Computed values

TaNiS5 in Cmcm, (010)-oriented surface, S-terminated, with 4 S beneath / r2SCAN+rVV10 / surface energy per unit area 0.17 J m⁻²